Computed values

[HSE06] In3AlN3Sb (space group Pmm2): frequency of the lowest Γ-point optical mode (negative values denote imaginary frequencies) = 72.06 cm⁻¹